Simulation summary

Task: estimate the GGA-PBEsol result for LaPt4Zn2 (I4/mmm).
Answer: lowest optical phonon at the zone centre (negative if imaginary) 44.97 cm⁻¹, resistivity from phonons at 300 K (in the basal plane) 25.91 μΩ cm, resistivity from phonons at 300 K (along c) 37.06 μΩ cm, electron-phonon coupling constant λ 0.598 and electrons' mean free path at 300 K 5.178 nm

Q: What does HSE give for tetragonal CdPbS2 (P4/mmm, No. 123)?
A: The lowest optical phonon at the zone centre (negative if imaginary) is -32.74 cm⁻¹.

Task: estimate the MACE-MPA-0 (machine-learned potential) result for tetragonal Cd2TiO4 (P4322, No. 95).
Answer: lowest optical phonon at the zone centre (negative if imaginary) 63.09 cm⁻¹

Task: estimate the GGA-PBEsol result for Ca2PdAu (Fm-3m) (+0.5% biaxial strain in the (110) plane).
Answer: lowest optical phonon at the zone centre (negative if imaginary) 53.03 cm⁻¹

Q: What does GGA-PBEsol give for orthorhombic PtAu5 (Cmmm, No. 65)?
A: The lowest optical phonon at the zone centre (negative if imaginary) is 76.94 cm⁻¹.

Q: What does GGA-PBEsol give for rhombohedral Ba2CaZn3O3S3 (R3, No. 146) (-1.5% (0001) biaxial strain)?
A: The lowest optical phonon at the zone centre (negative if imaginary) is 59.16 cm⁻¹, the mean electronic relative permittivity is 5.159, the long-wavelength refractive index (mean over directions) is 2.271 and the birefringence (extraordinary less ordinary index) is -0.225.

Q: What does MACE-MPA-0 (machine-learned potential) give for orthorhombic Mn2FeNi (Pmm2, No. 25) (under 4 GPa pressure)?
A: The lowest optical phonon at the zone centre (negative if imaginary) is 132.7 cm⁻¹.

Task: estimate the GGA-PBEsol result for tetragonal lanthanum orthovanadate (I41/a, No. 88) (under 1.5 GPa pressure).
Answer: lowest optical phonon at the zone centre (negative if imaginary) 104.4 cm⁻¹, mean electronic relative permittivity 4.987, long-wavelength refractive index (mean over directions) 2.233 and birefringence (extraordinary less ordinary index) -0.066